Calculated properties

r2SCAN+U run on ZnMnSi2O6 (C2/c, no. 15) finished: total magnetic moment = 0.00 μB per formula unit
r2SCAN run on Ti3Ni4 (P-6m2, no. 187) finished: total magnetic moment = 0.65 μB per formula unit
r2SCAN run on Ti5C4N (C2/m, no. 12) finished: total magnetic moment = 0.00 μB per formula unit
r2SCAN run on MnSiN2 (Pna21) finished: total magnetic moment = 0.00 μB per formula unit
r2SCAN run on YbOsB4 (Pbam, no. 55) finished: total magnetic moment = 0.00 μB per formula unit
r2SCAN run on K4Au5Sn (Cm, no. 8) finished: total magnetic moment = 0.00 μB per formula unit
r2SCAN run on LaPd2Ga2 (P4/nmm, no. 129) finished: total magnetic moment = 0.00 μB per formula unit
HISS run on Co2VGe2 (I4/mmm, no. 139) (remark: doubtful: the cells may be in different spin or electronic states, so their differences needn't come from the stated change; another spin order may be lower) finished: total magnetic moment = 3.00 μB per formula unit
r2SCAN run on V6FeNi (Pm-3, no. 200) finished: total magnetic moment = 0.00 μB per formula unit
r2SCAN run on KTl2GaF6 (Fm-3m, no. 225) finished: total magnetic moment = 0.00 μB per formula unit
r2SCAN run on BaAl3Ge (I4mm, no. 107) finished: total magnetic moment = 0.00 μB per formula unit
r2SCAN run on Fe2GaGe (I4/mmm) finished: total magnetic moment = 0.00 μB per formula unit
r2SCAN+rVV10 run on VSeS (R-3m) finished: total magnetic moment = 1.04 μB per formula unit
r2SCAN run on Li2SrSiO4 (I-42m, no. 121) finished: total magnetic moment = 0.00 μB per formula unit
r2SCAN run on Sr3Mg2CdZn3Sb6 (Pnma, no. 62) finished: total magnetic moment = 0.00 μB per formula unit
LDA run on Heusler Ni2MnIn finished: total magnetic moment = 4.03 μB per formula unit